{"formula": "TiCu4Te4", "sg": "I-42m, No. 121", "case": "ε = +1.5% along [110], all other strain components zero", "xc": "PBEsol", "wavenumber of the lowest-lying optical phonon at the Brillouin zone centre (negative if imaginary) [cm-1]": 62.33}
{"formula": "Be4SO3", "sg": "Amm2", "case": "-1% biaxial strain in the (001) plane", "xc": "PBEsol", "wavenumber of the lowest-lying optical phonon at the Brillouin zone centre (negative if imaginary) [cm-1]": 133.9, "average ε∞": 3.969, "orientationally averaged refractive index in the long-wavelength limit": 1.992}